Simulation summary

SrY2O4 in Cmcm, Y vacancy, in the growth that favours it most by r2SCAN with HSE06 band edges => formation energy with Fermi level in mid gap 2.12 eV
AsTeS2 in P1 by r2SCAN+D4 => static permittivity 7.3
Pb2OClF in Cmme by r2SCAN => mean Bader basin volume (Pb) 23.2 Å³, mean Bader basin volume (O) 13.8 Å³, mean Bader basin volume (Cl) 30.8 Å³, mean Bader basin volume (F) 14.2 Å³
PdBaP in P-6m2 by PBEsol => density of states within about 0.2 eV of the Fermi level 0.580 states/eV per atom, mean Fermi velocity 4.643 10⁵ m/s, shear modulus (Hill average) 30.90 GPa, Young's modulus (Hill average) 81.71 GPa, elastic constant C11 134.4 GPa, elastic constant C12 78.96 GPa
Ni15Fe4Si in P4/mmm by r2SCAN => plasma frequency 4.63 eV, rms Fermi velocity 3.80 ×10⁵ m/s, resistivity times mean free path 12.0 ×10⁻¹⁶ Ω m², lowest plasma frequency 4.11 eV, highest plasma frequency 4.87 eV, resistivity times mean free path along best axis 10.7 ×10⁻¹⁶ Ω m²
PdF2-type nickel difluoride in Pa-3 by r2SCAN+U => bulk modulus 140 GPa; vs expt.: NiF2 (P42/mnm): bulk modulus = 120.7 GPa (adiabatic)
Ce2K2S5 in Cmce by r2SCAN+rVV10 => bulk modulus 47 GPa
HfZr3In2 in P-3m1 by LDA => energy of formation -0.30 eV/atom
TiCoTe4 in P2/m by r2SCAN+rVV10 => states at Fermi level with spin-orbit coupling 0.41 per eV per atom
rutile stannic oxide, interstitial H complexed with Sb substituting for Sn by r2SCAN => binding energy (positive if they attract) (Sb_Sn(+1) + H_i(+1) → Sb_Sn–H_i(+2)) -0.36 eV
(001)-oriented AlFe6Si5 surface in Immm, 17.5 Å thick film by LDA => density of states within about 0.2 eV of the Fermi level 0.603 states/eV per atom
Zn5Nd in P6/mmm by r2SCAN => phonon energy below which half of the resistivity at 77 K lies 10 meV
SrCaPCl in P3m1 by r2SCAN+rVV10 => energy above hull 49 meV/atom, cohesive energy 4.19 eV/atom, density 2.62 g/cm³
AuPdCa2N in P4/mmm by r2SCAN => sizes of spin moments (with spin-orbit coupling, Pd) 0.19 μB, sizes of spin moments (with spin-orbit coupling, N) 0.20 μB
TaC(100)–ML BiOBr interface by r2SCAN+rVV10 with HSE06 band edges (remark: this method failed a lab check: a barrier's change between two contacts, against spectra) => hole barrier 3.685 eV
SnAl2Y2Si in Amm2 by r2SCAN => volume 21.6 Å³/atom
ScGeSbO6 in P42nm, vacancy on the O sublattice, 4c site (0.21, 0.21, 0.83), most favorable growth conditions for this defect by r2SCAN with HSE06 band edges (remark: further charges may be stable) => formation energy with Fermi level at valence band top (charge +2) -2.21 eV, formation energy with Fermi level at valence band top (charge +1) -0.22 eV, formation energy with Fermi level at valence band top (charge 0) 1.82 eV
ZnHg2Cd2S5 in I-4m2, biaxial ε∥ = -0.5%, (001) plane by HSE06 => lowest optical phonon at the zone centre (negative if imaginary) 29.04 cm⁻¹
VTi2S4 in C2/m by r2SCAN => elastic constant (C46) 11.5 GPa
BiNi2Nd5 in I4/mcm by r2SCAN => volume 27.3 Å³/atom
YSCl in Pmmn by HSE06+D3 (remark: doubtful) => mean electron mass 0.72 m_e
alpha-NaFeO2-type HfSrN2, vacancy on the N sublattice by r2SCAN with HSE06 band edges (remark: further charges may be stable) => transition level above valence band (+3/+2) 0.55 eV, transition level below conduction band (+3/+2) 0.64 eV
AlN(10-10)/Se(10-10) interface by r2SCAN+rVV10 with HSE06 band edges => valence offset (film less substrate) -1.48 eV, conduction offset (film less substrate) 2.59 eV
Au2Eu in Imma by r2SCAN => elastic constant (C11) 122 GPa, elastic constant (C12) 40.9 GPa, elastic constant (C13) 95.6 GPa, elastic constant (C22) 79.3 GPa, elastic constant (C23) 42.0 GPa, elastic constant (C33) 122 GPa